DFT results

PBEsol run on C15 TaCr2 (remark: without LO-TO splitting) finished: highest Γ-point phonon frequency = 421 cm-1
r2SCAN run on orthorhombic Ni4PdPt (space group Pmmm, no. 47) (remark: metallic, and in good metals electrons carry most of the heat) finished: B/G ratio = 2.56, compressional wave velocity = 5.14 km s⁻¹, transverse sound velocity = 2.61 km s⁻¹, average sound velocity = 2.92 km s⁻¹, Debye temperature (Θ_D) = 377 K, minimal lattice thermal conductivity (k_min) = 1.1 W m-1 K-1
r2SCAN+U+rVV10 run on rhombohedral Rb3CrBr6 (space group R-3c, no. 167) finished: calculated bandgap energy = 2.24 eV
r2SCAN run on orthorhombic BaAg3Al (space group Cmcm, no. 63) finished: shear elastic modulus = 16.7 GPa, E = 45.4 GPa, Poisson ratio (ν) = 0.36, volumetric mass density = 7.03 g/cc, bulk modulus = 52.3 GPa, A_U = 1.4
r2SCAN run on triclinic Na4MoO2N2 (space group P-1, no. 2) finished: elastic stiffness constant C44 = 25.1 GPa, elastic stiffness constant C55 = 24.9 GPa, elastic stiffness constant C66 = 29.1 GPa, elastic stiffness constant C14 = 0.3 GPa, elastic stiffness constant C15 = 7.4 GPa, elastic stiffness constant C16 = -2.1 GPa
HSE06 run on BaNbF7 (space group P21/m) finished: calculated E_g (direct) = 7.03 eV, calculated band gap in the presence of spin-orbit coupling = 6.96 eV
r2SCAN run on trigonal NaLaMgH6 (space group P3, no. 143) finished: electron effective mass m_n* (density of states) = 4.9 m0, CB effective density of states at 300 K = 2.8e+20 cm^-3, energy offset of the second conduction band from the first = 0.30 eV, hole effective mass = 0.93 m0, m_dh* = 3.5 m0, effective density of states for holes at T = 300 K = 1.7e+20 cm^-3
PET-OMat-S (machine-learned potential) run on Mn3AgAl4 (space group Pmmm) (remark: without LO-TO splitting) finished: highest Γ-point phonon frequency = 340 cm-1
HSE06 run on tetragonal Be2SnGeP4 (space group I-4, no. 82) finished: formation energy from the elements = -0.31 eV per atom
WC run on NbMo2W (space group Ama2) finished: mean density of states in a window of roughly ±0.4 eV centred on E_F = 0.756 states/eV per atom
r2SCAN run on orthorhombic Y7Te (space group Cmcm, no. 63) finished: number of electrons in occupied 4d states per Y atom = 2.1, normalized first moment of the occupied Y 4d projected density of states about E_F = -0.98 eV, number of electrons in occupied 5s states per Te atom = 1.6, normalized first moment of the occupied Te 5s projected density of states about E_F = -12.56 eV, number of electrons in occupied 5p states per Te atom = 4.5, normalized first moment of the occupied Te 5p projected density of states about E_F = -4.38 eV
r2SCAN run on hexagonal MgInGa (space group P-62m, no. 189) finished: number of electrons in occupied 5s states per In atom = 1.3, normalized first moment of the occupied In 5s projected density of states about E_F = -4.94 eV, number of electrons in occupied 5p states per In atom = 2.0, normalized first moment of the occupied In 5p projected density of states about E_F = -3.47 eV, number of electrons in occupied 4s states per Ga atom = 1.4, normalized first moment of the occupied Ga 4s projected density of states about E_F = -6.08 eV
r2SCAN run on LaMgRu (space group P-62m) finished: average Bader volume per La atom = 23.2 Å3, average Bader volume per Mg atom = 7.4 Å3, average Bader volume per Ru atom = 35.4 Å3
r2SCAN run on tetragonal Ni3CuZn4 (space group I4/mmm, no. 139) finished: total magnetic moment per atom = 0.00 μB per atom
r2SCAN+U run on orthorhombic VPO4 (vanadium(III) orthophosphate) (space group Pnma, no. 62) finished: average Bader volume per V atom = 8.3 Å3, average Bader volume per P atom = 2.7 Å3, average Bader volume per O atom = 13.7 Å3
HSE06 run on tetragonal LaYMgAl (space group P4mm, no. 99), cell parameters taken from LaYAgAl finished: calculated bandgap energy = 0.00 eV
r2SCAN with spin–orbit coupling run on tetragonal NdTeCl (space group P4/nmm, no. 129), holes (remark: The undoped crystal's own electrons and holes change the coefficient by 10 μV/K or more up to 10¹⁸ per cm³ at 600 K and up to 10¹⁹ at 900 K, and the second set's often at heavier doping and lower temperature too. Those values hang on the gap, and on giving electrons and holes the same relaxation time. r2SCAN usually makes a gap too narrow. In the DFT code and without spin-orbit coupling, HSE06 gives these bands a gap of 1.00 eV) finished: Seebeck coefficient S at T = 900 K and doping concentration 1e+18 cm⁻³ = 15 μV K⁻¹, Seebeck coefficient S at T = 900 K and doping concentration 1e+19 cm⁻³ = 288 μV K⁻¹, Seebeck coefficient S at T = 900 K and doping concentration 1e+20 cm⁻³ = 202 μV K⁻¹, Seebeck coefficient S at T = 900 K and doping concentration 1e+21 cm⁻³ = 78 μV K⁻¹
HSE06 run on monoclinic zinc diarsenide, vacant zinc site, 4e (0.08, 0.25, 0.39) (remark: further charges may be stable) finished: (-/2-) thermodynamic transition level above the valence band edge = 0.76 eV, (-/2-) thermodynamic transition level below the conduction band edge = 0.16 eV
r2SCAN+rVV10 run on monoclinic Ca6Se5 (space group C2/m, no. 12) finished: hydrostatic pressure coefficient of the energy gap = -12.9 meV/GPa, calculated derivative of the band gap with respect to ln V = 0.59 eV, calculated derivative of the smallest direct gap with respect to ln V = 0.67 eV, bulk modulus = 45.9 GPa
r2SCAN run on orthorhombic Sr3C (space group Cmme, no. 67), external pressure of 1 GPa finished: mean density of states in a window of roughly ±0.2 eV centred on E_F = 0.984 states/eV per atom
r2SCAN run on ErTaO4 (space group P2/c) finished: bulk modulus = 163 GPa
HSE06 run on α-quartz GeO2 (space group P3121), Y on Ge's site next to a vacancy of O (remark: a lower state of Y_Ge–v_O(+2) may be missing; Y_Ge can rearrange into a lower defect; the host may rearrange around Y_Ge(+2); a lower state of Y_Ge(+2) may be missing) finished: complex binding energy (Fermi level at the host's own trapped hole's level, > 0 is attractive) = 0.26 eV
r2SCAN+rVV10 run on Cs5KH6 (space group C2/m) finished: electron effective mass in a direction tilted 8 degrees from the perpendicular to the ab plane = 0.46 m0, electron effective mass in a direction tilted 8 degrees from the a axis = 0.52 m0, conduction-band effective mass along b = 0.55 m0
r2SCAN run on orthorhombic RbPtO2 (space group Cmcm, no. 63) finished: total magnetic moment per atom = 0.00 μB per atom
r2SCAN+rVV10 run on orthorhombic Ag2SnSe2S (space group Cmc21, no. 36) finished: atomic volume = 26.0 Å³ per atom
HSE06 run on monoclinic Ga4AlP2Bi3 (space group Cm, no. 8) finished: atomic volume = 26.7 Å³ per atom
r2SCAN run on triclinic La2Si2O7 (lanthanum pyrosilicate) (space group P1, no. 1) finished: calculated E_g of the non-polar reference phase = 5.17 eV
r2SCAN run on orthorhombic Co2Ni3Ir (space group Cmmm, no. 65) finished: reflectivity for light of wavelength 450 nm = 65 %, reflectivity for light of wavelength 550 nm = 65 %, reflectivity for light of wavelength 633 nm = 66 %, reflectivity for light of wavelength 650 nm = 67 %
r2SCAN+rVV10 run on a-As9Sb19Se72 (remark: a learned potential made the glass) finished: specific mass = 4.79 g/cc
r2SCAN+rVV10 run on Na2Y2ZrSe6 (space group C2/m) finished: electron effective mass m* = 0.66 m0
PBEsol run on orthorhombic Pt3GeSi2 (space group C222, no. 21) finished: lowest q = 0 optical phonon frequency ν_opt (minus sign if imaginary) = 54.22 cm-1
r2SCAN run on rhombohedral Pd4Al3Si (space group R3, no. 146) finished: elastic stiffness constant C11 = 264 GPa, elastic stiffness constant C12 = 113 GPa, elastic stiffness constant C13 = 124 GPa, elastic stiffness constant C33 = 284 GPa, elastic stiffness constant C44 = 73.8 GPa, elastic stiffness constant C14 = 7.2 GPa